First-principles data

r²SCAN+rVV10 predicts that a HfSnS3(120) slab in P2_1/c, no. 14 has a surface energy of 0.42 J/m².
r²SCAN and HSE06 predicts that BaRuO4 in P2_1/c, no. 14 has a highest polar longitudinal frequency of 867 cm-1.
r²SCAN + spin-orbit coupling predicts that PbLuAuS3 in Cmcm, no. 63 has a valence spin splitting of 0.00 meV, a valence spin splitting coefficient α of 0.00 eV Å, a conduction spin splitting of 0.00 meV and a conduction spin splitting coefficient α of 0.00 eV Å.
r²SCAN gives Zr6AgAu in Pm-3, no. 200 a bulk modulus of 114 GPa.